## K3Lu(PO4)2 (P21/m)
r2SCAN results
C44: 40.9 GPa
C55: 34.7 GPa
C66: 25.3 GPa
C15: 2.3 GPa
C25: 4.5 GPa
C35: 6.5 GPa

## Ba2N2F (C2/c)
r2SCAN results
C44: 19.0 GPa
C55: 24.2 GPa
C66: 20.8 GPa
C15: 1.8 GPa
C25: -2.2 GPa
C35: 8.7 GPa

## C5H11KO8S (P21)
r²SCAN+rVV10 results
C11: 53.8 GPa
C12: 20.2 GPa
C13: 8.8 GPa
C22: 44.1 GPa
C23: 15.4 GPa
C33: 52.9 GPa

## Mg2Pd2Zn3 (C2/m)
r2SCAN results
C44: 81.8 GPa
C55: 45.8 GPa
C66: 56.5 GPa
C15: -8.1 GPa
C25: -18.4 GPa
C35: 26.2 GPa

## C14H9BrN2 (P21)
r²SCAN+rVV10 results
C46: 4.8 GPa

## Y2As (Pnma)
r²SCAN+rVV10 results
C44: 45.9 GPa
C55: 43.3 GPa
C66: 53.4 GPa

## Sr3Ag2Al9 (Immm)
r2SCAN results
C11: 125 GPa
C12: 39.8 GPa
C13: 25.3 GPa
C22: 102 GPa
C23: 33.5 GPa
C33: 114 GPa

## KAl(SeO4)2 (P-3)
r2SCAN results
C11: 97.2 GPa
C12: 8.9 GPa
C13: 15.1 GPa
C33: 24.8 GPa
C44: 22.4 GPa
C14: 1.5 GPa

## Sc2AgC (R-3m)
r2SCAN results
C11: 168 GPa
C12: 44.6 GPa
C13: 69.2 GPa
C33: 101 GPa
C44: 36.8 GPa
C14: 17.6 GPa

## Y3RhPd2 (Cmmm)
r2SCAN results
C11: 147 GPa
C12: 84.4 GPa
C13: 75.2 GPa
C22: 149 GPa
C23: 74.8 GPa
C33: 156 GPa

## Mg2Pt3Al (Cmmm)
r2SCAN results
C44: 86.6 GPa
C55: 86.8 GPa
C66: 107 GPa

## FeRhIr4 (Pmmm)
r2SCAN results
C11: 579 GPa
C12: 222 GPa
C13: 146 GPa
C22: 486 GPa
C23: 231 GPa
C33: 571 GPa

## Sr4SbI5 (C2/m)
r²SCAN+rVV10 results
C44: 14.6 GPa
C55: 6.2 GPa
C66: 8.6 GPa
C15: 2.9 GPa
C25: -1.9 GPa
C35: -3.7 GPa

## ScHfB4 (P6/mmm)
r2SCAN results
C11: 576 GPa
C12: 49.4 GPa
C13: 86.9 GPa
C33: 425 GPa
C44: 227 GPa

## ScRhPtCu (Pmmm)
r2SCAN results
C11: 250 GPa
C12: 146 GPa
C13: 146 GPa
C22: 250 GPa
C23: 141 GPa
C33: 259 GPa

## HgIn4Te3 (P2/c)
r²SCAN+rVV10 results
C11: 62.6 GPa
C12: 28.8 GPa
C13: 36.1 GPa
C22: 54.5 GPa
C23: 33.3 GPa
C33: 47.5 GPa

## IrSe2F (C2/m)
r2SCAN results
C11: 146 GPa
C12: 39.7 GPa
C13: 59.2 GPa
C22: 133 GPa
C23: 48.2 GPa
C33: 138 GPa

## VZn (Cmme)
r2SCAN results
C11: 218 GPa
C12: 139 GPa
C13: 108 GPa
C22: 236 GPa
C23: 52.9 GPa
C33: 261 GPa

## Sc2VPt9 (P4/mmm)
r2SCAN results
C11: 336 GPa
C12: 180 GPa
C13: 177 GPa
C33: 333 GPa
C44: 123 GPa
C66: 126 GPa

## BaLaAgSe2S (Cmcm)
r²SCAN+rVV10 results
C11: 97.4 GPa
C12: 34.6 GPa
C13: 27.8 GPa
C22: 69.5 GPa
C23: 33.3 GPa
C33: 94.5 GPa

## BaBi6O4(PO4)4 (P-1)
r2SCAN results
C24: -3.1 GPa
C25: 2.3 GPa
C26: -3.0 GPa
C34: -2.1 GPa
C35: -4.2 GPa
C36: 7.6 GPa

## Li2CdSiO4 (Pnma)
r2SCAN results
C11: 108 GPa
C12: 82.1 GPa
C13: 42.1 GPa
C22: 203 GPa
C23: 79.7 GPa
C33: 147 GPa

## ScIrAl2 (Cmcm)
r2SCAN results
C11: 202 GPa
C12: 84.5 GPa
C13: 114 GPa
C22: 190 GPa
C23: 85.1 GPa
C33: 152 GPa

## BaInBi2 (P4/mmm)
r²SCAN+rVV10 results
C11: 61.3 GPa
C12: 30.0 GPa
C13: 28.1 GPa
C33: 60.7 GPa
C44: 25.2 GPa
C66: 24.4 GPa

## Ca(SCN)2 (C2/c)
r2SCAN results
C44: 25.5 GPa
C55: 18.4 GPa
C66: 31.0 GPa
C15: -7.4 GPa
C25: -10.5 GPa
C35: -5.0 GPa

## Y2Ni3CuGe4 (P-4m2)
r2SCAN results
C11: 218 GPa
C12: 58.3 GPa
C13: 103 GPa
C33: 196 GPa
C44: 67.7 GPa
C66: 45.3 GPa

## Gd5O4(SeO3)2Br3 (C2/m)
r2SCAN results
C46: -6.3 GPa

## ZrCuGe2 (P4/nmm)
r2SCAN results
C11: 220 GPa
C12: 82.3 GPa
C13: 87.7 GPa
C33: 184 GPa
C44: 93.4 GPa
C66: 94.8 GPa

## ordered In0.75Ga0.25P (P-43m)
r2SCAN results
C11: 107 GPa
C12: 55.4 GPa
C44: 50.5 GPa

## MgInTiS4 (Imma)
r2SCAN results
C44: 38.9 GPa
C55: 37.2 GPa
C66: 10.9 GPa

## MgPd4Zn2Ge (P4/mmm)
r2SCAN results
C11: 216 GPa
C12: 76.9 GPa
C13: 133 GPa
C33: 148 GPa
C44: 65.7 GPa
C66: 6.6 GPa

## YZr4O9 (P1)
r2SCAN results
C11: 372 GPa
C12: 112 GPa
C13: 122 GPa
C22: 281 GPa
C23: 151 GPa
C33: 327 GPa